At the DFT-PBEsol level, NiPdMn2 in I4/mmm (remark: not the ground state) shows a magnetic moment of 8.72 μB per formula unit.

According to r2SCAN+rVV10, Na3AuSe2 in R-3c has a magnetic moment of 0.00 μB per formula unit.

According to DFT-r2SCAN, Ba3Rh(CN)3 in P63/m has a magnetic moment of 0.00 μB per formula unit.

At the DFT-r2SCAN level, Fe3NiN in Pm-3m shows a magnetic moment of 8.87 μB per formula unit.

At the MS2 level, Fe6InSi in P-6m2 (remark: another spin order may be lower) shows a magnetic moment of 13.29 μB per formula unit.

At the DFT-r2SCAN level, Cs2Cu3HfF12 in R-3m shows a magnetic moment of 1.00 μB per formula unit.

At the r2SCAN+rVV10 level, K47Mg8Hg2I63 in C2 shows a magnetic moment of 0.00 μB per formula unit.

At the DFT-PBEsol level, Ti2CrPt in Fm-3m shows a magnetic moment of 0.00 μB per formula unit.

At the DFT-r2SCAN level, BaMg2In2N4 in I41/a shows a magnetic moment of 0.00 μB per formula unit.

At the DFT-r2SCAN level, FeNi12Cu3 in P4/mmm shows a magnetic moment of 10.36 μB per formula unit.

At the DFT-r2SCAN level, ScPt2Si in Cmcm shows a magnetic moment of 0.00 μB per formula unit.

According to DFT-r2SCAN, BaRh2 in Fd-3m has a magnetic moment of 0.52 μB per formula unit.

At the DFT-PBE level, LiBiPd2O4 in P4/nmm shows a magnetic moment of 0.00 μB per formula unit.

At the r2SCAN+U level, Ba2HoCu2CoO7 in Pmmm (remark: 4f moments left out) shows a magnetic moment of 0.00 μB per formula unit.

At the DFT-PBEsol level, Mn4Ir2Co in R-3m (remark: another spin order may be lower) shows a magnetic moment of 13.13 μB per formula unit.

At the r2SCAN+U+rVV10 level, BiCrCl6 in P63 shows a magnetic moment of 0.00 μB per formula unit.

According to DFT-r2SCAN, Y6VO12 in R-3 has a magnetic moment of 1.00 μB per formula unit.

According to DFT-r2SCAN, CaTi3N4 in R-3m has a magnetic moment of 0.00 μB per formula unit.

At the DFT-r2SCAN level, GdBiV2O8 in I-4m2 shows a magnetic moment of 7.00 μB per formula unit.

According to r2SCAN+rVV10, FeNbO4 in Pnc2 has a magnetic moment of 0.00 μB per formula unit.

At the PBEsol+U level, CaCoOS in Cmc21 shows a magnetic moment of 0.00 μB per formula unit.

At the r2SCAN+rVV10 level, GeS2 in I213 shows a magnetic moment of 0.00 μB per formula unit.

At the DFT-r2SCAN level, Ta13Fe2 in Pnnm shows a magnetic moment of 0.00 μB per formula unit.

According to r2SCAN+rVV10, LiAsTe2 in C2/m has a magnetic moment of 0.00 μB per formula unit.